Computed values

We ran GGA-PBEsol on Mn4Fe8NiPt (C2) (remark: doubtful) and found that its mean distance between the platinum site and the 12 closest atoms is 2.528 Å.